{"compound": "orthorhombic Nb6Cr5Fe", "space_group": "Immm", "method": "r2SCAN", "saturation magnetisation μ_0M_s [T]": 0.18, "spin polarization at EF [%]": -53}
{"compound": "rhombohedral YCuSTe", "space_group": "R-3m", "method": "vdW-DF2", "softest optical mode frequency at q = 0 (negative if unstable) [cm-1]": 12.89}
{"compound": "Tl2MoSCl5", "space_group": "I4mm", "method": "r2SCAN+U+rVV10 shifted to the HSE06 gap", "calculated energy difference ΔE (absorption onset minus band gap) [eV]": 0.38, "optical absorption edge at 10 μm⁻¹ (direct transitions only) [eV]": 2.54, "α_dir(589 nm) [per μm]": 0.00, "maximum theoretical PV efficiency for a 0.5-micrometer-thick absorber (direct absorption only) [%]": 15.0}
{"compound": "trigonal B21O24N5", "space_group": "P312", "method": "HSE06", "calculated E_gap [eV]": 6.43}
{"compound": "fluorine at an interfacial interstitial position in the TiSi(101)/Si(001) contact", "system": "1.69·10¹⁴ at./cm²", "method": "HSE06", "remark": "another sort of site lies lower; an idealized interface; the same calculation in r2SCAN failed its lab check", "electron injection barrier at the contact [eV]": 0.62, "p-type Schottky barrier height [eV]": 0.54}
{"compound": "tetragonal MgRuIr6", "space_group": "P4/mmm", "method": "r2SCAN", "average interband ε₂ between 800 and 2500 nm": 81}
{"compound": "rhombohedral Bi2Se2S", "space_group": "R-3m", "system": "positive charge carriers (holes)", "method": "HSE06 with spin–orbit coupling", "peak thermoelectric power factor per relaxation time at 300 K [×10¹⁰ W/(m K² s)]": 15, "peak thermoelectric power factor per relaxation time at 600 K [×10¹⁰ W/(m K² s)]": 33, "peak thermoelectric power factor per relaxation time at 900 K [×10¹⁰ W/(m K² s)]": 54}
{"compound": "BaAsH", "space_group": "R3m", "method": "LDA", "directional harmonic mean hole mass ⟨1/mh*⟩⁻¹ [m₀]": 0.234}